Calculated properties

monoclinic copper cadmium tin selenide (Cu2CdSnSe4) (C2) by rev-vdW-DF2 -> density 6.758 g/cm³, mean distance to the nearest neighbour 2.593 Å, lattice constant a 7.837 Å, lattice constant b 7.837 Å, lattice constant c 6.666 Å, β of the conventional cell 126.0 ° [expt.: Cu2CdSnSe4 (tetragonal, I-42m): density = 5.75 g/cm³ (experimental)]
melt-quenched amorphous Cu59Pd13Zr7B21 (at.%) by r²SCAN (remark: a learned potential made the glass) -> density 8.454 g/cm³, formation energy -0.013 eV/atom
Fe (P63/mmc) by r²SCAN -> density 7.61 g/cm³, energy above competing phases 131 meV/atom, cohesive energy 4.53 eV/atom, states at Fermi level 0.76 per eV per atom [expt.: Fe (Im-3m): cohesive energy = 99.3 kcal/mol (298 K); Fe (bcc, Im-3m): density = 7.8 g/cm³]
tetragonal aluminium monoxycarbide (Al2CO) (I-42d) by r²SCAN -> density 3.05 g/cm³, energy above competing phases 102 meV/atom, cohesive energy 5.82 eV/atom [expt.: Al2CO (wurtzite type, P63mc): density = 3.09 g/cm³ (X-ray density, x-ray diffraction)]
Sr2AgAu3Sn4 (P-4m2) by r²SCAN -> density 8.90 g/cm³
cubic V-Zn compound V3Zn (Pm-3n) by r²SCAN -> density 6.57 g/cm³, energy above competing phases 27 meV/atom, cohesive energy 3.89 eV/atom, states at Fermi level 1.12 per eV per atom
orthorhombic Hf23IrN12 (hafnium iridium nitride) (Pmm2), no spin by r²SCAN -> density 13.55 g/cm³, cohesive energy 7.14 eV/atom, states at Fermi level 0.378 per eV per atom
tetragonal CuZn2GaTe4 (copper zinc gallium telluride) (I-42m) by r²SCAN -> density 5.76 g/cm³, energy above competing phases 5 meV/atom, cohesive energy 2.79 eV/atom
orthorhombic Al2SiO5 (Cmcm) by r²SCAN -> density 3.656 g/cm³, mean distance to the nearest neighbour 1.774 Å, lattice constant a 3.530 Å, lattice constant b 9.182 Å, lattice constant c 9.083 Å, mean distance from the Si site to its 6 nearest neighbours 1.799 Å [expt.: Al2SiO5 (andalusite, Pnnm): density = 3.15 g/cm³ (specific gravity of mineral)]
wurtzite cadmium(II) selenide (P63mc) by r2SCAN+rVV10 -> density 5.59 g/cm³, energy above competing phases -379 meV/atom, cohesive energy 2.73 eV/atom [expt.: density = 5.66 g/cm³ (cadmoselite, wurtzite type, X-ray density), cohesive energy = 484 kJ/mol, or 2.51 eV per atom (heats of formation)]
BaLu2O4 (Cmcm) by r²SCAN -> density 8.66 g/cm³, energy above competing phases 45 meV/atom, cohesive energy 6.64 eV/atom
trigonal MgLaCu2P2 (magnesium lanthanum copper phosphide) (P-3m1) by GGA-PBEsol -> density 5.727 g/cm³, mean distance to the nearest neighbour 2.506 Å, lattice constant a 3.972 Å, lattice constant c 7.473 Å, mean distance from the Cu site to its 7 nearest neighbours 2.633 Å
tetragonal Mn2NiSi (manganese nickel silicide) (P4/mmm) by GGA-PBEsol -> density 7.441 g/cm³, mean distance to the nearest neighbour 2.462 Å, lattice constant a 3.482 Å, lattice constant c 3.619 Å, mean distance from the Ni site to its 8 nearest neighbours 2.487 Å
cubic Fe-Al compound FeAl12 (Im-3) by r²SCAN -> density 3.08 g/cm³, energy above competing phases 24 meV/atom, cohesive energy 3.72 eV/atom, states at Fermi level 0.21 per eV per atom
orthorhombic MnTiO4 (manganese titanium oxide) (Cmmm) by r²SCAN -> density 4.70 g/cm³, energy above competing phases 20 meV/atom, cohesive energy 5.86 eV/atom
cubic ThHO (F-43m) by r²SCAN -> density 9.58 g/cm³, energy above competing phases 163 meV/atom, cohesive energy 5.91 eV/atom, states at Fermi level 0.59 per eV per atom
monoclinic CsSrFe3O6 (cesium strontium iron oxide) (P21) by r2SCAN+U -> density 4.05 g/cm³, energy above competing phases -4 meV/atom
monoclinic CuFeGaGeO6 (Cm) by r2SCAN+U+rVV10 -> density 5.52 g/cm³, energy above competing phases 104 meV/atom
orthorhombic Bi16Mg7PtO48 (bismuth magnesium platinum oxide) (Fmmm) by r2SCANh -> density 8.13 g/cm³, energy above competing phases 35 meV/atom
tetragonal Cs4SCl2 (I41/amd) by r2SCAN+rVV10 -> density 3.52 g/cm³, energy above competing phases 63 meV/atom, cohesive energy 3.08 eV/atom
orthorhombic Ta-Ru-Rh-Al compound TaRu3RhAl3 (Amm2) by r²SCAN -> density 9.987 g/cm³, mean distance to the nearest neighbour 2.604 Å, lattice constant a 4.288 Å, lattice constant b 8.541 Å, lattice constant c 6.065 Å, mean distance from the Ta site to its 14 nearest neighbours 2.802 Å
orthorhombic CaLaMn2O6 (calcium lanthanum manganese oxide) (Pmn21) by r2SCAN+U -> density 5.68 g/cm³ [expt.: La0.5Ca0.5MnO3 (alloy, orthorhombic perovskite, Pnma): density = 5.69 g/cm³ (powder XRD Rietveld)]
Ta2PtBe2 (P4/mbm) by r²SCAN -> density 14.50 g/cm³, energy above competing phases -65 meV/atom, cohesive energy 6.41 eV/atom, states at Fermi level 0.31 per eV per atom
monoclinic Bi7V24SbO72 (C2) by r²SCAN -> density 4.12 g/cm³, energy above competing phases 50 meV/atom, cohesive energy 5.48 eV/atom